Simulation summary

We ran r²SCAN on NiCo5Se8 [F-43m] and found that its compression modulus is 90 GPa. When orthorhombic CuAsSe [#31] is calculated with r²SCAN, the theoretical density is 6.38 g/cc, the energy relative to competing phases is 109 meV/atom, the cohesive energy per atom is 3.16 eV atom⁻¹ and the N(E_F) is 0.39 per eV per atom. As measured, CuAsSe (Pbcn) has a density of 5.5 g/cm³ (single crystal, measured density). We ran r2SCAN+rVV10 on rhombohedral ZnAlPSe [#160] and found that its formation energy is -0.77 eV atom⁻¹. When cubic LiRa₂AtO₆ [#225] is calculated with r²SCAN, the highest nuclear quadrupole resonance frequency of oxygen is 2.66 MHz. We ran r²SCAN on tetragonal HfZr₂Zn₂ [#127] and found that its Hf local moment is 0.24 μB and its Zr local moment is 0.09 μB. We ran r²SCAN on Y5Ga2Sn2 [Cmce] and found that its average net Bader charge per Y atom is 1.56 e, its average net Bader charge per Ga atom is -1.93 e and its average net Bader charge per Sn atom is -1.97 e. We ran r²SCAN on orthorhombic La₄PtSi₃ [#25] and found that its magnetization M is 0.14 μB per atom. We ran HSE06 on Cl on O's site in amorphous Ta2O5 (mean over sites, Fermi level at the valence band's top, against Cl2 molecules and O2 molecules) (remark: this method failed its lab check; a learned potential made the glass) and found that its formation energy in charge state +1 is -0.64 eV and its formation energy in charge state 0 is 3.90 eV. When orthorhombic Cs₂PdSb₂ [#63] is calculated with r2SCAN + spin-orbit coupling (remark: The undoped crystal's own electrons and holes change the coefficient by 10 μV/K or more up to 10¹⁹ per cm³ at 900 K, and the second set's often at heavier doping and lower temperature too. Those values, of which some even have their sign reversed, hang on the gap, and on giving electrons and holes the same relaxation time. HSE06 gives these bands a gap of 1.23 eV), the undoped thermopower S at 600 K with relaxation time inversely proportional to the DOS is -654 μV K⁻¹ and the undoped thermopower S at 900 K with relaxation time inversely proportional to the DOS is -488 μV K⁻¹. We ran PET-OMAD-S (machine-learned potential) on CaSiAs2 [I-42d] and found that its lowest q = 0 optical phonon frequency ν_opt (minus sign if imaginary) is 41.78 cm-1. We ran OFR2 on Nb7Mo [I4/mmm] and found that its density of electronic states g(E) within roughly 0.2 eV on either side of the Fermi level is 1.302 states/eV per atom. When triclinic RbAg₂CeCl₈ [#2] is calculated with r2SCAN+rVV10 shifted to the HSE06 gap, the optical dielectric constant is 18.4, the optical constant n at 589 nm is 1.74, the static electronic birefringence is 4.751, the double refraction for 589 nm light is 1.091, the direct absorption onset at α = 1 μm⁻¹ is 0.44 eV and the theoretical absorption onset relative to the band gap is 0.01 eV. We ran r²SCAN on Y2Pt4GaGe3 [P-4m2] and found that its CIELAB lightness is 73, its CIELAB a* is 4, its CIELAB yellow-blue coordinate b* is 6 and its metric chroma C*_ab is 8. When tetragonal La₂Ir₂AsPO₂ [#99] is calculated with r²SCAN, the average volume per atom is 17.8 Å3/atom. We ran GGA-PBEsol on tetragonal Ca₂Ir₄LiSi₃ [#115] and found that its density of electronic states g(E) within roughly 0.2 eV on either side of the Fermi level is 0.342 states/eV per atom, its Voigt–Reuss–Hill shear modulus is 58.77 GPa, its Hill-averaged Young's modulus is 155.9 GPa, its elastic stiffness constant C11 is 231.7 GPa, its elastic stiffness constant C12 is 102.0 GPa and its elastic stiffness constant C13 is 118.2 GPa. When monoclinic Pd₅AgAl₆ [#10] is calculated with r²SCAN, the worst-axis ρ_0λ is 10.5 ×10⁻¹⁶ Ω m². We ran r²SCAN on Co–P–C amorphous alloy (69 at.% Co, 21 at.% P and 10 at.% C) (remark: a learned potential made the glass) and found that its density (d) is 7.675 g/cc, its mean number of nearest neighbours is 10.865, its average distance between bonded atoms is 2.409 angstrom and its energy of formation from the elements is -0.031 eV atom⁻¹. We ran r²SCAN on orthorhombic Ca₃Ni₄P₄ [#71] and found that its density of states at the Fermi level is 0.56 per eV per atom. When orthorhombic TiRu₂RhAl₂ [#65] (+2.4% uniaxial strain along [010]) is calculated with HSE06, the lowest q = 0 optical phonon frequency ν_opt (minus sign if imaginary) is 137.6 cm-1. When CaZnTi2O6 [C2/c] is calculated with r²SCAN, the band center of the strongest IR absorption is 597 cm-1, the infrared intensity I_IR of the strongest IR-active phonon is 2688 km/mol, the sum of IR intensities is 10301 km/mol and the highest infrared-active longitudinal optical mode frequency is 891 cm-1. When cubic Ga₄SnBi [#216] is calculated with r²SCAN, the number of electrons in occupied 5p states per Sn atom is 2.0, the Sn 5p-band center vs. E_F (occupied states) is -3.13 eV, the number of electrons in occupied 6s states per Bi atom is 1.8, the Bi 6s-band center vs. E_F (occupied states) is -10.58 eV, the number of electrons in occupied 6p states per Bi atom is 2.7 and the Bi 6p-band center vs. E_F (occupied states) is -3.01 eV. When a delta-Ni₃Sb(010) slab (top layer half a plane of Ni, then NiSb) is calculated with r²SCAN, the mean tensile surface stress (τ_11 + τ_22)/2 is 2.0 N/m. We ran r2SCAN+rVV10 on a rhombohedral Sb(0001)/tetragonal V₈N(100) stack and found that its W_sep is 2.57 J/m2, its shortest interatomic distance across the interface is 2.58 angstrom and its Φ(Sb) − Φ(V₈N) is -0.68 eV. We ran r²SCAN on La2Pt3Si [Pmm2] and found that its La 5d contribution to N(E_F) in states per eV per La atom is 0.56, its La 4f contribution to N(E_F) in states per eV per La atom is 0.081, its Pt 5d contribution to N(E_F) in states per eV per Pt atom is 0.23 and its Si 3p contribution to N(E_F) in states per eV per Si atom is 0.71. When I vacancy in NdBi2O4I [P4/mmm] (in the growth that favours it most) is calculated with r2SCAN with HSE06 band edges, the formation energy at the VBM for charge state +1 is -1.55 eV and the formation energy at the VBM for charge state 0 is 0.49 eV. We ran r2SCAN + spin-orbit coupling on conduction-band electrons in monoclinic Ba₂ZnBiAs [#11] (remark: The undoped crystal's own electrons and holes change the coefficient by 10 μV/K or more up to 10¹⁹ per cm³ at 600 K and up to 10²⁰ at 900 K, and the second set's often at heavier doping and lower temperature too. Those values, of which some even have their sign reversed, hang on the gap, and on giving electrons and holes the same relaxation time. r2SCAN usually makes a gap too narrow. HSE06 gives these bands a gap of 0.57 eV) and found that its maximum S²σ/τ at 300 K is 18 ×10¹⁰ W/(m K² s), its maximum S²σ/τ at 600 K is 39 ×10¹⁰ W/(m K² s) and its maximum S²σ/τ at 900 K is 56 ×10¹⁰ W/(m K² s). We ran r²SCAN on monoclinic La₃Cu₃Si [#12] and found that its average volume per atom is 23.8 Å3/atom. When Sn6SiO8 [F-43m] is calculated with HSE06, the lowest q = 0 optical phonon frequency ν_opt (minus sign if imaginary) is -94.50 cm-1. When orthorhombic Mg₃Rh₂Ir [#65] is calculated with GGA-PBEsol, the resistivity ρ at 300 K is 9.8 micro-ohm cm. We ran r²SCAN on tetragonal Hf₄TiRh₅ [#123] (remark: elastically unstable) and found that its stiffness coefficient c11 is 185 GPa, its stiffness coefficient c12 is 210 GPa, its stiffness coefficient c13 is 172 GPa, its stiffness coefficient c33 is 251 GPa, its stiffness coefficient c44 is 55.0 GPa and its stiffness coefficient c66 is 53.5 GPa. When chromium replacing silicon (Cr_Si) in a-Si₃N₄ (mean over sites) is calculated with HSE06 (remark: this method missed its lab check in oxides; a learned potential made the glass; only 1 of 6 sites gave a value), the vertical (Franck–Condon) 0 → +1 transition level above the VBM is 0.11 eV and the vertical trap depth below the conduction band edge for q = 0 → +1 is 4.33 eV. When tetragonal NbIr₃Ga₂ [#123] is calculated with r²SCAN, the CIELAB lightness is 79, the CIELAB a* is -5, the CIELAB yellow-blue coordinate b* is 9 and the metric chroma C*_ab is 10.